DFT results

## ordered RbMg0.5Cd0.5F3 (space group Fm-3m)
DSH results
computed band gap Eg: 10.83 eV

## Ni2IrS4 (space group Imma)
HSE06 results
computed band gap Eg: 0.00 eV

## WReSSe3 (space group Pmn2_1)
rev-vdW-DF2 results
computed band gap Eg: 0.00 eV

## VMnH4 (space group I4_1/amd)
HSE06 results
computed band gap Eg: 0.00 eV

## NiZrSe5 (space group Pmn21)
r²SCAN+rVV10 results
computed band gap Eg: 0.00 eV

## Cs2CeCl6 (space group P-3m1)
r²SCAN results
computed band gap Eg: 1.86 eV

## Mn2GeWO6 (space group P1)
r²SCAN+U results
computed band gap Eg: 2.05 eV

## LiAc4Ti3O12 (space group P-1)
HSE06 results
computed band gap Eg: 1.65 eV

## YNbSe4 (space group C2/c)
HSE06 results
computed band gap Eg: 0.36 eV

## BaSrCdAs2 (space group Cmc2_1), (100) facet, slab thickness = 6.7 Å
HSE06 results
computed band gap Eg: 0.99 eV

## CaSnI4 (space group C2/m)
HSE06 results
computed band gap Eg: 2.80 eV

## CaZn3Se4 (space group Pm)
DSH results
computed band gap Eg: 3.00 eV

## Ba10N5Cl4F (space group R-3m)
HSE06 results
computed band gap Eg: 1.86 eV

## RaCo2CmO5 (space group P4/mmm)
HSE06 results
computed band gap Eg: 0.00 eV

## LaNi2Ge (space group Cmcm), -0.8% equibiaxial strain in (001)
r²SCAN results
computed band gap Eg: 0.00 eV

## SrCa2Te3 (space group Immm)
HSE06 results
computed band gap Eg: 2.38 eV

## Na5GaGe2 (space group Ibam)
HSE06 results
computed band gap Eg: 0.00 eV

## W7Zn (space group C2/m)
r²SCAN results
computed band gap Eg: 0.00 eV

## white P (space group P-1), at a pressure of 1.5 GPa
rVV10 results
computed band gap Eg: 2.33 eV
measured: P (fibrous red phosphorus, P-1) at ambient pressure: band gap 1.9 eV

## Ti9O17 (space group P-1), +1% biaxial strain in the (010) plane
HISS results
computed band gap Eg: 0.00 eV

## monoclinic InTaO4
GW (G₀W₀@r²SCAN) results
computed band gap Eg: 5.71 eV

## AuAsSe4 (space group P-1)
HSE06 results
computed band gap Eg: 1.54 eV

## GeBr2 (space group Cmcm)
HSE06 results
computed band gap Eg: 1.84 eV

## ordered Hf0.75Zr0.25S2 (space group R-3m)
LDA results
computed band gap Eg: 0.85 eV

## Ti4AlGeC2 (space group P-6m2)
r²SCAN results
computed band gap Eg: 0.00 eV

## Rb3LuF6 (space group C2/m), (010) facet, slab thickness = 13.1 Å
HSE06 results
computed band gap Eg: 7.28 eV

## Hf2ZrTiN4 (space group P-6m2)
HSE06 results
computed band gap Eg: 0.00 eV

## CuGe2N3 (space group Cmc21)
r²SCAN results
computed band gap Eg: 0.24 eV

## Ta2W3 (space group R-3m)
GGA-PBEsol results
computed band gap Eg: 0.00 eV

## La6AlSb2 (space group P-62m)
HSE06 results
computed band gap Eg: 0.00 eV

## ordered AlP0.5As0.25Sb0.25 (space group R3m), +3% biaxial (0001) strain at constant perpendicular cell length
r²SCAN50 results
computed band gap Eg: 3.26 eV

## CaSnSeTe (space group Pmm2)
OFR2 results
computed band gap Eg: 0.19 eV